DFT results

Within r2SCAN, MgPd4PtAs (No. 123) is found to have a plasma frequency of 4.36 eV, a square root of the mean-square Fermi velocity of 6.79 ×10⁵ m/s, an interconnect figure of merit ρλ of 18.2 ×10⁻¹⁶ Ω m², a lowest plasma frequency ωp of 3.98 eV, a max. plasma freq. of 5.03 eV and a product of resistivity and electron mean free path along the most favourable axis of 13.6 ×10⁻¹⁶ Ω m².
Mg12Pd6Ga (No. 148) was studied in r2SCAN, where its plasma frequency equals 4.52 eV, its square root of the mean-square Fermi velocity equals 6.16 ×10⁵ m/s, its interconnect figure of merit ρλ equals 15.7 ×10⁻¹⁶ Ω m², its lowest plasma frequency ωp equals 4.43 eV, its max. plasma freq. equals 4.56 eV and its product of resistivity and electron mean free path along the most favourable axis equals 15.4 ×10⁻¹⁶ Ω m².
Within r2SCAN, CaYRu4 (No. 216) is found to have a plasma frequency of 5.20 eV, a square root of the mean-square Fermi velocity of 4.51 ×10⁵ m/s, an interconnect figure of merit ρλ of 8.88 ×10⁻¹⁶ Ω m² and a spin polarization P of the electric current of -2 %.
Ti2TeS2 (No. 11) was studied in r2SCAN, where its plasma frequency equals 0.40 eV, its square root of the mean-square Fermi velocity equals 1.53 ×10⁵ m/s, its interconnect figure of merit ρλ equals 551 ×10⁻¹⁶ Ω m², its lowest plasma frequency ωp equals 0.35 eV, its max. plasma freq. equals 0.47 eV and its product of resistivity and electron mean free path along the most favourable axis equals 394 ×10⁻¹⁶ Ω m².
Within r2SCAN, BaRh2In2 (No. 139) is found to have a plasma frequency of 2.08 eV, a square root of the mean-square Fermi velocity of 4.05 ×10⁵ m/s, an interconnect figure of merit ρλ of 50.6 ×10⁻¹⁶ Ω m², a lowest plasma frequency ωp of 2.06 eV, a max. plasma freq. of 2.10 eV and a product of resistivity and electron mean free path along the most favourable axis of 47.1 ×10⁻¹⁶ Ω m².
Co4PdIn5 (No. 123) was studied in r2SCAN, where its plasma frequency equals 2.91 eV, its square root of the mean-square Fermi velocity equals 3.33 ×10⁵ m/s, its interconnect figure of merit ρλ equals 21.7 ×10⁻¹⁶ Ω m², its lowest plasma frequency ωp equals 2.29 eV, its max. plasma freq. equals 3.18 eV and its product of resistivity and electron mean free path along the most favourable axis equals 18.3 ×10⁻¹⁶ Ω m².
Y4PtSe3 (No. 139) was studied in r2SCAN, where its plasma frequency equals 2.66 eV, its square root of the mean-square Fermi velocity equals 3.26 ×10⁵ m/s, its interconnect figure of merit ρλ equals 25.1 ×10⁻¹⁶ Ω m², its lowest plasma frequency ωp equals 2.10 eV, its max. plasma freq. equals 2.90 eV and its product of resistivity and electron mean free path along the most favourable axis equals 22.2 ×10⁻¹⁶ Ω m².
Within r2SCAN, Ag7RhF12 (No. 148) is found to have a plasma frequency of 0.69 eV, a square root of the mean-square Fermi velocity of 0.83 ×10⁵ m/s, an interconnect figure of merit ρλ of 104 ×10⁻¹⁶ Ω m², a lowest plasma frequency ωp of 0.62 eV, a max. plasma freq. of 0.80 eV and a product of resistivity and electron mean free path along the most favourable axis of 74.5 ×10⁻¹⁶ Ω m².
Within r2SCAN, Nb4MnRu5 (C2/m) is found to have a plasma frequency of 3.28 eV, a square root of the mean-square Fermi velocity of 3.02 ×10⁵ m/s, an interconnect figure of merit ρλ of 15.1 ×10⁻¹⁶ Ω m², a lowest plasma frequency ωp of 2.95 eV, a max. plasma freq. of 3.77 eV and a product of resistivity and electron mean free path along the most favourable axis of 11.7 ×10⁻¹⁶ Ω m².
Within r2SCAN+rVV10, Ca4Cu3Sb8 (No. 115) is found to have a plasma frequency of 4.25 eV, a square root of the mean-square Fermi velocity of 5.91 ×10⁵ m/s, an interconnect figure of merit ρλ of 17.9 ×10⁻¹⁶ Ω m², a lowest plasma frequency ωp of 1.77 eV, a max. plasma freq. of 5.05 eV and a product of resistivity and electron mean free path along the most favourable axis of 12.9 ×10⁻¹⁶ Ω m².
GaHf2Te4 (C2/m) was studied in r2SCAN+rVV10, where its plasma frequency equals 2.94 eV, its square root of the mean-square Fermi velocity equals 5.39 ×10⁵ m/s, its interconnect figure of merit ρλ equals 31.3 ×10⁻¹⁶ Ω m², its lowest plasma frequency ωp equals 1.86 eV, its max. plasma freq. equals 3.49 eV and its product of resistivity and electron mean free path along the most favourable axis equals 21.8 ×10⁻¹⁶ Ω m².
Sc3Ir2In (No. 123) was studied in r2SCAN, where its plasma frequency equals 3.75 eV, its square root of the mean-square Fermi velocity equals 5.58 ×10⁵ m/s, its interconnect figure of merit ρλ equals 20.8 ×10⁻¹⁶ Ω m², its lowest plasma frequency ωp equals 3.37 eV, its max. plasma freq. equals 4.40 eV and its product of resistivity and electron mean free path along the most favourable axis equals 14.8 ×10⁻¹⁶ Ω m².
Within r2SCAN, HfNb3Ru4 (No. 47) is found to have a plasma frequency of 4.65 eV, a square root of the mean-square Fermi velocity of 3.70 ×10⁵ m/s, an interconnect figure of merit ρλ of 9.49 ×10⁻¹⁶ Ω m², a lowest plasma frequency ωp of 3.37 eV, a max. plasma freq. of 5.23 eV and a product of resistivity and electron mean free path along the most favourable axis of 7.51 ×10⁻¹⁶ Ω m².
Mg6AuIn (No. 187) was studied in r2SCAN, where its plasma frequency equals 5.55 eV, its square root of the mean-square Fermi velocity equals 8.79 ×10⁵ m/s, its interconnect figure of merit ρλ equals 14.8 ×10⁻¹⁶ Ω m², its lowest plasma frequency ωp equals 5.44 eV, its max. plasma freq. equals 5.61 eV and its product of resistivity and electron mean free path along the most favourable axis equals 14.6 ×10⁻¹⁶ Ω m².
YMn4S8 (No. 166) was studied in r2SCAN, where its plasma frequency equals 1.96 eV, its square root of the mean-square Fermi velocity equals 2.53 ×10⁵ m/s, its interconnect figure of merit ρλ equals 34.7 ×10⁻¹⁶ Ω m², its lowest plasma frequency ωp equals 1.49 eV, its max. plasma freq. equals 2.16 eV and its product of resistivity and electron mean free path along the most favourable axis equals 29.8 ×10⁻¹⁶ Ω m².
Ho2FeGa8 (No. 123) was studied in r2SCAN, where its plasma frequency equals 3.66 eV, its square root of the mean-square Fermi velocity equals 5.38 ×10⁵ m/s, its interconnect figure of merit ρλ equals 21.3 ×10⁻¹⁶ Ω m², its lowest plasma frequency ωp equals 3.55 eV, its max. plasma freq. equals 3.72 eV and its product of resistivity and electron mean free path along the most favourable axis equals 20.5 ×10⁻¹⁶ Ω m².
Within r2SCAN, SmCdTl (No. 194) is found to have a plasma frequency of 3.00 eV, a square root of the mean-square Fermi velocity of 4.03 ×10⁵ m/s, an interconnect figure of merit ρλ of 25.8 ×10⁻¹⁶ Ω m², a lowest plasma frequency ωp of 2.93 eV, a max. plasma freq. of 3.12 eV and a product of resistivity and electron mean free path along the most favourable axis of 20.0 ×10⁻¹⁶ Ω m².
Within r2SCAN+rVV10, PmPo (Fm-3m) is found to have a plasma frequency of 5.42 eV, a square root of the mean-square Fermi velocity of 7.65 ×10⁵ m/s and an interconnect figure of merit ρλ of 13.3 ×10⁻¹⁶ Ω m².
Within r2SCAN, ordered Hf0.5Ti1.5C (No. 164) is found to have a plasma frequency of 2.94 eV, a square root of the mean-square Fermi velocity of 2.77 ×10⁵ m/s, an interconnect figure of merit ρλ of 16.8 ×10⁻¹⁶ Ω m², a lowest plasma frequency ωp of 2.29 eV, a max. plasma freq. of 3.22 eV and a product of resistivity and electron mean free path along the most favourable axis of 14.0 ×10⁻¹⁶ Ω m².
Within r2SCAN, Cu8Au2Ge (No. 12) is found to have a plasma frequency of 5.71 eV, a square root of the mean-square Fermi velocity of 7.41 ×10⁵ m/s, an interconnect figure of merit ρλ of 11.9 ×10⁻¹⁶ Ω m², a lowest plasma frequency ωp of 4.94 eV, a max. plasma freq. of 6.46 eV and a product of resistivity and electron mean free path along the most favourable axis of 9.62 ×10⁻¹⁶ Ω m².
Within r2SCAN, TaPd5Ag2 (No. 139) is found to have a plasma frequency of 3.67 eV, a square root of the mean-square Fermi velocity of 4.94 ×10⁵ m/s, an interconnect figure of merit ρλ of 20.8 ×10⁻¹⁶ Ω m², a lowest plasma frequency ωp of 3.54 eV, a max. plasma freq. of 3.73 eV and a product of resistivity and electron mean free path along the most favourable axis of 19.5 ×10⁻¹⁶ Ω m².
YMg4Pt (No. 51) was studied in r2SCAN, where its plasma frequency equals 3.81 eV, its square root of the mean-square Fermi velocity equals 5.08 ×10⁵ m/s, its interconnect figure of merit ρλ equals 18.3 ×10⁻¹⁶ Ω m², its lowest plasma frequency ωp equals 2.70 eV, its max. plasma freq. equals 4.53 eV and its product of resistivity and electron mean free path along the most favourable axis equals 13.6 ×10⁻¹⁶ Ω m².
Pd7Al3 (C2/m) was studied in r2SCAN, where its plasma frequency equals 4.22 eV, its square root of the mean-square Fermi velocity equals 5.77 ×10⁵ m/s, its interconnect figure of merit ρλ equals 17.1 ×10⁻¹⁶ Ω m², its lowest plasma frequency ωp equals 3.45 eV, its max. plasma freq. equals 4.80 eV and its product of resistivity and electron mean free path along the most favourable axis equals 14.2 ×10⁻¹⁶ Ω m².
TmCo3B2 (No. 191) was studied in r2SCAN, where its plasma frequency equals 3.49 eV, its square root of the mean-square Fermi velocity equals 3.79 ×10⁵ m/s, its interconnect figure of merit ρλ equals 16.9 ×10⁻¹⁶ Ω m², its lowest plasma frequency ωp equals 2.70 eV, its max. plasma freq. equals 4.70 eV and its product of resistivity and electron mean free path along the most favourable axis equals 10.0 ×10⁻¹⁶ Ω m².
Within r2SCAN, YMgNiPd (No. 216) is found to have a plasma frequency of 5.94 eV, a square root of the mean-square Fermi velocity of 6.39 ×10⁵ m/s and an interconnect figure of merit ρλ of 9.28 ×10⁻¹⁶ Ω m².
Hf5ZrAl3 (No. 193) was studied in r2SCAN, where its plasma frequency equals 3.60 eV, its square root of the mean-square Fermi velocity equals 3.57 ×10⁵ m/s, its interconnect figure of merit ρλ equals 14.0 ×10⁻¹⁶ Ω m², its lowest plasma frequency ωp equals 3.13 eV, its max. plasma freq. equals 4.40 eV and its product of resistivity and electron mean free path along the most favourable axis equals 10.1 ×10⁻¹⁶ Ω m².
Within r2SCAN, Sc2Zn16Al (No. 160) is found to have a plasma frequency of 4.14 eV, a square root of the mean-square Fermi velocity of 6.92 ×10⁵ m/s, an interconnect figure of merit ρλ of 21.0 ×10⁻¹⁶ Ω m², a lowest plasma frequency ωp of 3.98 eV, a max. plasma freq. of 4.44 eV and a product of resistivity and electron mean free path along the most favourable axis of 18.8 ×10⁻¹⁶ Ω m².
SrVGe3 (No. 194) was studied in r2SCAN, where its plasma frequency equals 1.96 eV, its square root of the mean-square Fermi velocity equals 2.78 ×10⁵ m/s, its interconnect figure of merit ρλ equals 38.0 ×10⁻¹⁶ Ω m², its lowest plasma frequency ωp equals 1.82 eV, its max. plasma freq. equals 2.02 eV and its product of resistivity and electron mean free path along the most favourable axis equals 37.4 ×10⁻¹⁶ Ω m².
Within r2SCAN, SrNiCu (No. 187) is found to have a plasma frequency of 4.35 eV, a square root of the mean-square Fermi velocity of 5.44 ×10⁵ m/s, an interconnect figure of merit ρλ of 14.4 ×10⁻¹⁶ Ω m², a lowest plasma frequency ωp of 3.36 eV, a max. plasma freq. of 4.77 eV and a product of resistivity and electron mean free path along the most favourable axis of 11.3 ×10⁻¹⁶ Ω m².
Ti2MnFe3 (No. 194) was studied in r2SCAN, where its plasma frequency equals 2.54 eV, its square root of the mean-square Fermi velocity equals 2.63 ×10⁵ m/s, its interconnect figure of merit ρλ equals 23.0 ×10⁻¹⁶ Ω m², its lowest plasma frequency ωp equals 2.52 eV, its max. plasma freq. equals 2.59 eV and its product of resistivity and electron mean free path along the most favourable axis equals 20.5 ×10⁻¹⁶ Ω m².
Within r2SCAN, Sr8Ga3N8 (No. 12) is found to have a plasma frequency of 1.05 eV, a square root of the mean-square Fermi velocity of 3.14 ×10⁵ m/s, an interconnect figure of merit ρλ of 162 ×10⁻¹⁶ Ω m², a lowest plasma frequency ωp of 0.83 eV, a max. plasma freq. of 1.34 eV and a product of resistivity and electron mean free path along the most favourable axis of 95.3 ×10⁻¹⁶ Ω m².
Within r2SCAN+U, CoRhAsO6 (No. 163) is found to have a plasma frequency of 0.33 eV, a square root of the mean-square Fermi velocity of 1.22 ×10⁵ m/s, an interconnect figure of merit ρλ of 611 ×10⁻¹⁶ Ω m², a lowest plasma frequency ωp of 0.22 eV, a max. plasma freq. of 0.37 eV and a product of resistivity and electron mean free path along the most favourable axis of 508 ×10⁻¹⁶ Ω m².